Computed values

Task: estimate the r2SCAN result for NbGe2 in Fddd, No. 70.
Answer: interband imaginary permittivity ε″ at 3 eV 20 and interband imaginary permittivity ε″ at 5 eV 20

Task: estimate the MS-B86bl result for Au3BiSe4 in C2/m.
Answer: calculated bandgap energy 0.00 eV

Q: What does r2SCAN give for c-In2O3?
A: The static dielectric constant is 10.6.

Q: What does r2SCAN give for BaAg6Se4 in I4/mmm, No. 139?
A: The minimum Ag–Se interatomic distance is 2.77 Å and the minimum Ba–Se interatomic distance is 3.47 Å.

Task: estimate the r2SCAN result for Ni5Ir3 in Cmmm.
Answer: paramagnetic Curie–Weiss temperature 153 K

Q: What does r2SCAN+rVV10 give for FrNdSe2 in R-3m?
A: The me* in the ab plane is 0.44 m0 and the electron effective mass along [001] is 0.59 m0.

Q: What does RPBE give for La4GeSe3(100) in I4/mmm, No. 139?
A: The RPBE molecular adsorption energy of N2 is -0.17 eV.

Task: estimate the r2SCAN result for YNi2B2C in I4/mmm.
Answer: interband imaginary permittivity ε″ at 3 eV 11 and interband imaginary permittivity ε″ at 5 eV 6.2